DFT results

Compound, Symmetry, Theory, Mean distance from Bi to its 9 nearest neighbours [Å]
Sc8C2Bi3Pb, Amm2, r2SCAN meta-GGA, 3.162